* Mo2Re2S5TeSe2 in #6: HSE06+D3(BJ) conventional cell volume 212.9 Å³, number of formula units Z 1, volume per atom 17.74 Å³
* Cd3HgSSeTe2 in #38: r2SCAN conventional cell volume (16 atoms) 498.0 Å³
* C6H11NS5 in #1: rVV10 conventional cell volume 266.7 Å³, number of formula units Z 1
* K3CuMg2Si2O8 in Pca21: r2SCAN+rVV10 conventional cell volume 899.2 Å³, number of atoms in the cell 64, volume per atom 14.05 Å³
* calcium titanium tantalum nitride Ca4Ti2Ta3N9 in #164: r2SCAN conventional cell volume 208.8 Å³, number of atoms in the cell 18
* intermetallic CuAl4 in #187: PBEsol conventional cell volume (10 atoms) 150.9 Å³
* indium gallium selenide In7GaSe8 in #8: r2SCAN+D3(BJ) conventional cell volume 925.2 Å³, number of atoms in the cell 32
* PbSi3C2Ge2 in #25: PET-MAD-S 1.6 (machine-learned potential) conventional cell volume (8 atoms) 145.6 Å³
* Cd2Zn4S3Se3 in #156: LDA conventional cell volume 262.2 Å³, number of formula units Z 1
* intermetallic Pd5Tl3 in #164: r2SCAN conventional cell volume 426.2 Å³, number of atoms in the cell 24
* Ni6GeSi in #123: r2SCAN conventional cell volume (8 atoms) 85.68 Å³, volume per atom 10.71 Å³
* RbCaSbBr6 in P-31m: HSE06 conventional cell volume (18 atoms) 718.3 Å³